Calculated properties

Formula & Space group & Case & Theory & Remark & Electron-phonon mass enhancement parameter λ & Electronic mean free path at T = 300 K [nm] \\
\hline
cubic AlYLaCd & F$\bar{4}$3m, #216 & - & DFT (r2SCAN) & - & 0.374 & 5.132 \\
cubic V$_4$NbZr & F$\bar{4}$3m, #216 & using the TaNbV$_4$ cell parameters & DFT-PBEsol & doubtful & 0.926 & 1.302 \\